Computed values

| Compound | Space group | Method | Remark | Result |
|---|---|---|---|---|
| ordered Hg0.5Zn0.5S | P3m1, No. 156 | Stillinger-Weber (force field) | - | unit cell volume 89.25 Å³; number of atoms in the cell 4; volume per atom 22.31 Å³ |
| LuTaO4 (lutetium tantalum oxide) | P-4m2, No. 115 | SevenNet-l3i5 (machine-learned potential) | - | unit cell volume (6 atoms) 66.96 Å³ |
| Nb-Ru-Co-Al compound NbRu5CoAl5 | I-4m2, No. 119 | HSEsol+SOC | - | unit cell volume (Z = 2) 312.8 Å³ |
| Ga2Si2O7 | C2/m, No. 12 | SevenNet-0 (machine-learned potential) | - | unit cell volume 237.2 Å³; number of atoms in the cell 22 |
| CaMgBiBr (calcium magnesium bismuth bromide) | R-3m, No. 166 | PBEsol+D3 | doubtful: it relaxed to a cell whose proportions differ from the given one's by over 8% | unit cell volume (hexagonal axes, 24 atoms) 697.8 Å³; volume per atom 29.07 Å³ |
| V-Co-Al compound V2Co3Al | P4/mmm, No. 123 | HSE06 | - | unit cell volume 72.49 Å³; number of atoms in the cell 6 |
| Li5Ni13O18 (lithium nickel oxide) | C2/m, No. 12 | r2SCAN+U | - | unit cell volume 632.9 Å³; number of atoms in the cell 72 |
| Ba2TaMoO6 (barium tantalum molybdenum oxide) | Cmcm, No. 63 | r2SCAN | - | unit cell volume 550.8 Å³; number of atoms in the cell 40; volume per atom 13.77 Å³ |
| Rb3Nb3O6(BO3)2 | P31m, No. 157 | PBEsol | - | unit cell volume 269.8 Å³; number of atoms in the cell 20; volume per atom 13.49 Å³ |
| gray tin (Sn) | - | SevenNet-0 (machine-learned potential) | - | unit cell volume 293.1 Å³; number of atoms in the cell 8 |
| In | P63/mmc | PBE | - | unit cell volume 110.2 Å³; number of atoms in the cell 4 |
| C7H5FO3 | P2_1/c, No. 14 | r2SCAN+rVV10 | - | unit cell volume 588.8 Å³; number of atoms in the cell 64; volume per atom 9.200 Å³ |
| Pa2HfIn4 | P4/mbm | r2SCAN | - | unit cell volume (Z = 2) 363.4 Å³ |
| Ca4RhP | P4/mmm | r2SCAN | - | unit cell volume 163.6 Å³; number of atoms in the cell 6 |
| Ta-W-Mo compound TaW2Mo | P2/m, No. 10 | EAM (force field) | - | unit cell volume (4 atoms) 65.11 Å³ |
| Mn2Ni4PtPd | Pmmm | MACE-MPA-0 (machine-learned potential) | - | unit cell volume 102.7 Å³; number of formula units Z 1 |
| NbSnS3Se | Pm, No. 6 | rev-vdW-DF2 | - | unit cell volume 137.6 Å³; number of atoms in the cell 6 |
| Li3Sb (lithium antimonide) | Fm-3m, No. 225 | PBEsol+D3 | - | unit cell volume (16 atoms) 264.3 Å³; volume per atom 16.52 Å³ |
| Nb-Rh compound Nb4Rh | I4/m, No. 87 | HISS | - | unit cell volume 168.7 Å³; number of atoms in the cell 10; volume per atom 16.87 Å³ |
| Co-Ni-Sn compound CoNiSn6 | C2/m, No. 12 | r2SCAN | - | unit cell volume 353.0 Å³; number of atoms in the cell 16 |
| La-Sr-Ca compound LaSr2Ca3 | P4/mmm, No. 123 | PET-MAD-S 1.6 (machine-learned potential) | - | unit cell volume 273.2 Å³; number of atoms in the cell 6 |
| Heusler YPd2Pb | Fm-3m | r2SCAN | - | unit cell volume 320.3 Å³; number of atoms in the cell 16; volume per atom 20.02 Å³ |
| Fe-Co-Pd compound Fe2CoPd | P-6m2, No. 187 | SevenNet-0 (machine-learned potential) | - | unit cell volume (4 atoms) 53.40 Å³ |
| Rb2BiSbO4 | C2 | optPBE-vdW | - | unit cell volume 345.5 Å³; number of formula units Z 2 |
| SrRu2S5 (strontium ruthenium sulfide) | P-1, No. 2 | r2SCAN | - | unit cell volume (Z = 4) 575.4 Å³; volume per atom 17.98 Å³ |
| CsCuCdSe2 | I-4m2 | r2SCAN | - | unit cell volume 273.8 Å³; number of atoms in the cell 10; volume per atom 27.38 Å³ |
| B3 MgS | - | HSE06 | - | unit cell volume (Z = 4) 181.8 Å³ |
| Rh-In compound RhIn3 | P4_2/mnm, No. 136 | PET-OMat-S (machine-learned potential) | - | unit cell volume 367.8 Å³; number of atoms in the cell 16 |
| LiCoPO4 | P2_1, No. 4 | r2SCAN+U | - | unit cell volume 169.0 Å³; number of formula units Z 2 |
| PtTe2O6F2 | P-3, No. 147 | r2SCAN+rVV10 | - | unit cell volume (Z = 1) 155.9 Å³ |
| Co2PCl | P-4m2, No. 115 | PBE | - | unit cell volume 59.51 Å³; number of formula units Z 1 |
| Heusler MgNi2In | - | r2SCAN | - | unit cell volume 229.0 Å³; number of atoms in the cell 16 |